Computed values

monoclinic NiO(OH) [Cm, No. 8] by r2SCAN+U => elastic shear modulus 51 GPa, modulus of elasticity in tension 133 GPa
orthorhombic Tl₃FeO₆ [Cmc2₁, No. 36] by r2SCAN meta-GGA => DOS at EF with SOC 0.04 per eV per atom
rhombohedral TlBiTe₂ [R3̄m, No. 166], N-on-Te substitution by HSE06 hybrid DFT => (0/−1) level relative to the valence band maximum 0.00 eV, (0/−1) level's depth below the conduction band minimum 0.67 eV
BaGa2As2O7 [R32] by r2SCAN meta-GGA => As 4s PDOS per atom integrated over occupied states 1.3, barycentre of the filled part of the As 4s band referenced to the valence band edge Ev -6.54 eV, As 4p PDOS per atom integrated over occupied states 1.7, barycentre of the filled part of the As 4p band referenced to the valence band edge Ev -3.41 eV, O 2p PDOS per atom integrated over occupied states 5.0, barycentre of the filled part of the O 2p band referenced to the valence band edge Ev -2.65 eV
monoclinic Pd₈Cu₂Au₃ [P2/m, No. 10] by r2SCAN meta-GGA => real part of the relative permittivity at 633 nm -8.6, ε2 at 633 nm 19
hexagonal scandium oxysulfide (0001) with a tetragonal Ir₃Si(101) overlayer by r2SCAN+rVV10 => d_min (film–substrate) 1.79 Å, interfacial dipole energy 0.961 eV
rhombohedral Sr₃RuO₆ [R3̄, No. 148] by r2SCAN meta-GGA => F_vib including zero-point energy at 50 K 54 meV/atom, F_vib including zero-point energy at 100 K 52 meV/atom, F_vib including zero-point energy at 200 K 41 meV/atom, F_vib including zero-point energy at 298 K 21 meV/atom, F_vib including zero-point energy at 600 K -78 meV/atom, F_vib including zero-point energy at 1000 K -267 meV/atom
monoclinic BaSrLaSc₂AlO₈ [Pc, No. 7] by r2SCAN meta-GGA => formation enthalpy -3.53 eV atom⁻¹
SrSeO3 [P21/c], self-trapped electron by r2SCAN+rVV10 => energy gain of the trapped state over the delocalized state 1.50 eV, depth of the level below the bottom of the conduction band 3.89 eV, lattice deformation energy 2.39 eV, hopping energy barrier E_hop 0.97 eV
orthorhombic InTaO₄ [Cmmm, No. 65] by r2SCAN meta-GGA => EFG tensor eigenvalue Vzz for In 9.81 ×10²¹ V/m², In-site field-gradient asymmetry parameter 0.33, absolute value of the nuclear quadrupole coupling constant of indium 183 MHz, frequency of the uppermost In NQR line 30.3 MHz, EFG tensor eigenvalue Vzz for Ta 31.0 ×10²¹ V/m², Ta-site field-gradient asymmetry parameter 0.80
B2Ga4As3Sb3 [P3m1] by DFT (PBEsol) (remark: metallic, and in good metals electrons carry most of the heat; the lattice part leaves out scattering by electrons, so may be too high) => frequency of the lowest Γ-point optical mode (negative values denote imaginary frequencies) 32.39 cm⁻¹, average lattice thermal conductivity at 300 K 5.210 W m-1 K-1, lattice thermal conductivity perpendicular to the c axis at 300 K 5.069 W m-1 K-1, average lattice thermal conductivity of the isotopically pure crystal at 300 K 5.252 W m-1 K-1
tetragonal SrYRu₂Si₂ [P4mm, No. 99] by r2SCAN meta-GGA => Drude plasma frequency 2.67 eV, √⟨v_F²⟩ 3.02 ×10⁵ m/s, resistivity–mean free path product (ρλ) 21.7 ×10⁻¹⁶ Ω m², lowest Drude plasma frequency 2.55 eV, ħω_p (max) 2.89 eV, figure of merit ρλ along the optimal transport axis 19.7 ×10⁻¹⁶ Ω m²